DFT results

Na<sub>2</sub>Sb<sub>4</sub>O<sub>7</sub> in #15, magnesium substitutional on sodium (Mg<sub>Na</sub>), optimal growth conditions for forming the defect by r2SCAN with HSE06 band edges → formation energy ΔE<sub>f</sub> with the Fermi level at the center of the bandgap 0.95 eV